{"formula": "Ni(pyrazine)2ZrF6 at +0.9% strain", "xc": "r2SCAN-D4 geometry with van der Waals radii", "free diameter at the neck [Å]": 3.06}